Simulation summary

The Zr<sub>Y</sub> defect in monoclinic CuYTeS in P2<sub>1</sub>/c, No. 14 was studied in DD-RSH-CAM, where its transition level ε(+/0) measured from the VBM equals 0.89 eV and its donor ionization energy (+/0) equals 0.28 eV.
Within PBE0, Ga on Mg's site next to interstitial H in MgO in Fm-3m is found to have a transition level ε(2+/0) measured from the VBM of 4.50 eV and a transition level ε(0/2-) measured from the VBM of 6.62 eV.
Ba on K's site in K2SrP4O12 in I-4 was studied in HSE06, where its transition level ε(+/-) measured from the VBM equals 5.83 eV and its transition level ε(+/-) measured down from the CBM equals 1.82 eV.
Within r2SCAN with HSE06 band edges, Fe on Bi's site in monazite-type BiPO4 in P21/c is found to have a transition level ε(-/2-) measured from the VBM of 5.08 eV.
N on O's site in Sr3W2O9 in C2/c (site 8f at 0.16 0.01 0.41) was studied in r2SCAN with HSE06 band edges (remark: further charges may be stable), where its transition level ε(3+/-) measured from the VBM equals 2.04 eV and its transition level ε(3+/-) measured down from the CBM equals 2.25 eV.
The F<sub>i</sub> defect in baddeleyite (ZrO<sub>2</sub>) was studied in r²SCAN (remark: the host may rearrange around F_i(0); F_i can rearrange into a lower defect), where its acceptor ionization energy (0/-) equals 0.65 eV.
Within DD-RSH-CAM, the Sr<sub>Ga</sub> defect in cubic GaAs is found to have a transition level ε(+/0) measured from the VBM of 0.26 eV, a donor ionization energy (+/0) of 1.27 eV, an acceptor ionization energy (0/-) of 0.56 eV and a transition level ε(0/-) measured down from the CBM of 0.97 eV.
Within DD-RSH-CAM, the Hf<sub>i</sub> defect in orthorhombic Hf<sub>2</sub>MgO<sub>5</sub> in Cmcm, No. 63 (remark: further charges may be stable) is found to have a transition level ε(4+/2+) measured from the VBM of 5.80 eV, a transition level ε(4+/2+) measured down from the CBM of 2.26 eV, a transition level ε(2+/+) measured from the VBM of 6.19 eV and a transition level ε(2+/+) measured down from the CBM of 1.87 eV.